Simulation summary

formula & symmetry & method & result \\
\hline
F$_3$HHg & P2$_1$/c & r²SCAN & effective mass of electrons 0.44 m₀ \\
gallium hafnium sulfide (GaHf$_5$S$_8$) & C2/m & r²SCAN & Fermi-level DOS projected onto Ga 4s orbitals (per eV per Ga atom) 0.022; Fermi-level DOS projected onto Ga 4p orbitals (per eV per Ga atom) 0.56; Fermi-level DOS projected onto Hf 5d orbitals (per eV per Hf atom) 1.07; Fermi-level DOS projected onto S 3p orbitals (per eV per S atom) 0.11 \\